Formula & Space group & Case & Theory & Λ$_{median}$ of heat-carrying phonons [nm] & Median group velocity of heat-carrying phonons [km s⁻¹] & Median heat-carrier lifetime [ps] \\
\hline
ZnCr2Se2S2 & F-43m & at 600 K & r2SCAN & 100 & 2.8 & 27 \\
Ba$_{3}$Mg$_{2}$Cu$_{2}$P$_{4}$ & P$\bar{3}$m1, No. 164 & at 600 K & r2SCAN & 7.0 & 2.4 & 3.4 \\
RhTe$_{6}$Br$_{3}$ & R$\bar{3}$c, No. 167 & at 300 K & r2SCAN+rVV10 & 14 & 1.4 & 9.5 \\
Ba$_{3}$InRhO$_{6}$ & R$\bar{3}$c, No. 167 & at 300 K & r2SCAN & 31 & 2.6 & 11 \\